Zn2Ti3O8 in C2/m, (111) surface, ending in O over O and Ti by DFT-r2SCAN -> O surface-atom displacement along the outward normal, referenced to the slab center 0.01 Å
B2 Ir5 Sc2 V1 (110) surface in P4/mbm, terminated by a half layer of V over ScIr2 by DFT-r2SCAN -> V surface-atom displacement along the outward normal, referenced to the slab center -0.01 Å
Ag1 Se1 Tl1 (001) surface in Pnma, terminated by Tl over Se by DFT-r2SCAN -> Tl surface-atom displacement along the outward normal, referenced to the slab center -0.32 Å
Au1 Ba1 F1 Se1 (201) surface in Cmme, terminated by Ba over Se by DFT-r2SCAN -> Ba surface-atom displacement along the outward normal, referenced to the slab center -0.33 Å
Ba1 Mg1 O8 Si2 Sr2 (11-20) surface in P-3m1, terminated by 2 O over BaSr2MgSi2O4 by DFT-r2SCAN -> O surface-atom displacement along the outward normal, referenced to the slab center -0.03 Å
Ag1 O4 Ru1 (101) surface in I41/a, terminated by Ag over O by DFT-r2SCAN -> Ag surface-atom displacement along the outward normal, referenced to the slab center -0.30 Å
KZn(HPO4)(H2PO4)·H2O (110) surface in P-1, terminated by H (out of HO) over H (out of HO), O (out of HO), K, O (out of HO) and H2PO by DFT-r2SCAN -> H surface-atom displacement along the outward normal, referenced to the slab center 0.03 Å
YAlSi in Cmcm, (010) surface, ending in Y over Si by DFT-r2SCAN -> Y surface-atom displacement along the outward normal, referenced to the slab center -0.22 Å
rhombohedral cobalt zirconium hexafluoride (10-14) surface, terminated by a half layer of F over a half layer of F and CoZrF2 by r²SCAN+U -> F surface-atom displacement along the outward normal, referenced to the slab center 0.11 Å
perovskite gadolinium orthogallate (001) surface, terminated by O over 2 O and Gd by DFT-r2SCAN -> O surface-atom displacement along the outward normal, referenced to the slab center -1.53 Å
shandite-type Ni3Tl2S2 (10-11) surface, terminated by a half layer of NiTl over S by DFT-r2SCAN -> Ni surface-atom displacement along the outward normal, referenced to the slab center -0.55 Å, Tl surface-atom displacement along the outward normal, referenced to the slab center -0.11 Å
Mg1 O1 Sc2 (10-11) surface in R-3m, terminated by a half layer of Mg over Sc by DFT-r2SCAN -> Mg surface-atom displacement along the outward normal, referenced to the slab center -0.07 Å
Nb2PS10 in P21212, (010) surface, ending in S over 4 S by r²SCAN+rVV10 -> S surface-atom displacement along the outward normal, referenced to the slab center -0.11 Å
N1 Sc6 Zr2 (100) surface in C2/c, terminated by Sc3Zr over N by DFT-r2SCAN -> Zr surface-atom displacement along the outward normal, referenced to the slab center -0.12 Å, Sc surface-atom displacement along the outward normal, referenced to the slab center -0.02 Å
simple cubic Bi in Pm-3m, (111) surface, ending in Bi over Bi by r²SCAN+rVV10 -> Bi surface-atom displacement along the outward normal, referenced to the slab center 0.15 Å
Zn2SnO4 in Cmmm, (310) surface, ending in half a plane of O over Zn, half a plane of O and Sn by DFT-r2SCAN -> O surface-atom displacement along the outward normal, referenced to the slab center -0.01 Å
C11H11NO5Zn (-111) surface in P-1, terminated by 3 H over OH3 by r²SCAN+rVV10 -> H surface-atom displacement along the outward normal, referenced to the slab center -0.09 Å
Ag2 Sr5 Zn1 (110) surface in I4/mcm, terminated by a half layer of Sr2Zn2 over 2 Sr by DFT-r2SCAN -> Sr surface-atom displacement along the outward normal, referenced to the slab center 0.18 Å, Zn surface-atom displacement along the outward normal, referenced to the slab center -0.49 Å
In2 Mg4 N1 (101) surface in I41/amd, terminated by Mg over MgN, Mg and In by DFT-r2SCAN -> Mg surface-atom displacement along the outward normal, referenced to the slab center -0.28 Å
RbHg2 in Imma, (001) surface, ending in Rb over 2 Hg by DFT-r2SCAN -> Rb surface-atom displacement along the outward normal, referenced to the slab center 0.01 Å
Hf1 Ru2 Y1 (100) surface in P4/mmm, terminated by a half layer of YHf over 2 Ru by DFT-r2SCAN -> Y surface-atom displacement along the outward normal, referenced to the slab center -0.07 Å, Hf surface-atom displacement along the outward normal, referenced to the slab center -0.28 Å
CaSeO4 in Cmce, (110) surface, ending in O over O and CaSe by DFT-r2SCAN -> O surface-atom displacement along the outward normal, referenced to the slab center 0.04 Å
wurtzite-stannite Cu2MgSiS4 (110) surface, terminated by MgS over CuS by DFT-r2SCAN -> S surface-atom displacement along the outward normal, referenced to the slab center 0.13 Å, Mg surface-atom displacement along the outward normal, referenced to the slab center -0.69 Å
Ni2 Pd5 (101) surface in I4/mmm, terminated by a half layer of Pd over Pd and Ni by DFT-r2SCAN -> Pd surface-atom displacement along the outward normal, referenced to the slab center -0.07 Å